| Formula | Symmetry | Case | Functional | Result |
|---|---|---|---|---|
| Zr6C2B | P-31m | on the lattice of Zr6C2N | r2SCAN+SOC | density of states within about 0.2 eV of the Fermi level 0.671 states/eV per atom |
| InPS4 | I-4 | Mn on In's site | DFT-HSE06 | transition level above valence band (0/-1) 0.81 eV; transition level below conduction band (0/-1) 2.69 eV |
| AlBAs2 | R3m | - | DFT-PBEsol | lowest optical phonon at the zone centre (negative if imaginary) 54.92 cm⁻¹ |
| Ag1 Bi1 Ca1 | #189 | - | r2SCAN+rVV10 | reflectance (450 nm) 51 %; reflectance (550 nm) 53 %; reflectance (633 nm) 48 %; reflectance (650 nm) 47 % |
| TaRh6Pt2 | C2/m | - | DFT-r2SCAN | states at the Fermi level per eV per atom of its element (Ta 5d) 0.32; states at the Fermi level per eV per atom of its element (Rh 4d) 1.12; states at the Fermi level per eV per atom of its element (Pt 5d) 0.78 |
| C1 S2 Sc4 Se1 | #22 | - | vdW-DF-C09 | density of states within about 0.4 eV of the Fermi level 0.374 states/eV per atom |
| Bi2Te3-type indium(III) telluride | - | holes | HSE06 with spin–orbit coupling | Seebeck coefficient at 300 K (doping 1e+21 per cm³) 2 μV/K |
| Ag3 Au2 La4 | #164 | - | DFT-r2SCAN | elastic constant (C11) 100 GPa; elastic constant (C12) 63.0 GPa; elastic constant (C13) 41.9 GPa; elastic constant (C33) 68.7 GPa; elastic constant (C44) 15.0 GPa; elastic constant (C14) 2.1 GPa |